| Formula | Symmetry | Functional | Result |
|---|---|---|---|
| ordered MnCoGe₀.₂₅Si₀.₇₅ | Pm, no. 6 | r2SCAN | magnetic polarization J 1.26 T; spin polarization ratio at the Fermi level 41 % |
| RaCe₂Mn₂O₇ | I4/mmm, no. 139 | r2SCAN+U | magnetic polarization J 0.71 T; spin polarization ratio at the Fermi level 100 % |
| Fe₃Ir | P2/m, no. 10 | r2SCAN | magnetic polarization J 2.17 T; spin polarization ratio at the Fermi level -13 % |
| SrZnVF₆ | P312, no. 149 | r2SCAN+U | magnetic polarization J 0.27 T |
| Na₆GaF₁₂ | R3̄, no. 148 | r2SCAN | magnetic polarization J 0.14 T |
| Zr3Au4Ga2 | C2/m | r2SCAN | magnetic polarization J 0.001 T; spin polarization ratio at the Fermi level 7 % |
| Ba₅V₅O₁₄ | P3̄m1, no. 164 | r2SCAN | magnetic polarization J 0.034 T |
| K₂HgNpO₆ | C2/m, no. 12 | r2SCAN | magnetic polarization J 0.057 T; spin polarization ratio at the Fermi level 39 % |
| YBiPuO2 | I4mm | r2SCAN | magnetic polarization J 0.55 T; spin polarization ratio at the Fermi level 73 % |
| K₂Ce₂VS₆ | C2/m, no. 12 | r2SCAN+rVV10 | magnetic polarization J 0.12 T |
| NiMn₅Br₁₂ | C2/m, no. 12 | r2SCAN+U+rVV10 | magnetic polarization J 0.32 T |
| Zr12In3Sb | Pmmm | r2SCAN | magnetic polarization J 0.081 T; spin polarization ratio at the Fermi level 23 % |
| Ca₂GdMoO₆ | P2₁/c, no. 14 | r2SCAN+U | magnetic polarization J 0.71 T |
| Eu₄Mg₄Fe₃H₂₂ | P4̄3m, no. 215 | r2SCAN | magnetic polarization J 1.05 T; spin polarization ratio at the Fermi level 94 % |
| Fe₃InSn₅ | P6/mmm, no. 191 | r2SCAN | magnetic polarization J 0.43 T; spin polarization ratio at the Fermi level 2 % |
| Ti₆Al₂N | I4/mmm, no. 139 | r2SCAN | magnetic polarization J 0.065 T; spin polarization ratio at the Fermi level -48 % |
| Sr4N2F5 | Immm | r2SCAN | magnetic polarization J 0.061 T; spin polarization ratio at the Fermi level -100 % |
| YSc12Zr5 | C2/m | r2SCAN | magnetic polarization J 0.081 T; spin polarization ratio at the Fermi level -4 % |
| C28H16Cu2F8N2O10 | P-1 | r2SCAN+rVV10 | magnetic polarization J 0.036 T |
| Tl2U3NpO12 | R-3m | r2SCAN+U | magnetic polarization J 0.097 T |
| YZr | Pbcm, no. 57 | r2SCAN | magnetic polarization J 0.041 T; spin polarization ratio at the Fermi level 9 % |
| TiRhIn | P6̄2m, no. 189 | r2SCAN | magnetic polarization J 0.029 T; spin polarization ratio at the Fermi level -1 % |
| Hf₃TaMn₃Fe₅ | P3m1, no. 156 | r2SCAN | magnetic polarization J 0.97 T; spin polarization ratio at the Fermi level 24 % |
| Cr3O(PO4)3 | P21/m | r2SCAN+U | magnetic polarization J 0.35 T; spin polarization ratio at the Fermi level 100 % |